{"compound": "tetragonal Al4CuMo(101) surface", "space_group": "P4/mmm", "system": "d_slab = 10.1 Å", "method": "PET-OMAD-S (machine-learned potential)", "surface energy [J/m2]": 1.37}
{"compound": "Pd8AlGe2", "space_group": "Immm", "method": "DFT (r2SCAN)", "reflectance (450 nm) [%]": 58, "reflectance (550 nm) [%]": 60, "reflectance (633 nm) [%]": 62, "reflectance (650 nm) [%]": 62}